| crystal | space group | functional | result |
|---|---|---|---|
| L12 Cu3Au | Pm-3m | DFT-PBE | conventional cell volume 54.68 Å³; number of formula units Z 1 |
| Cu3TaSe3S | R3m | DFT (r2SCAN) | conventional cell volume (hexagonal axes, Z = 3) 533.3 Å³ |